Computed values

1. amorphous As5Se50Te45: r²SCAN+rVV10 (remark: a learned potential made the glass; its conductivities tend to be high) Cahill-Pohl minimum thermal conductivity at 300 K 0.23 W/(m K), Cahill-Pohl minimum thermal conductivity at high temperature 0.23 W/(m K), longitudinal speed of sound 2.10 km/s, transverse speed of sound 1.11 km/s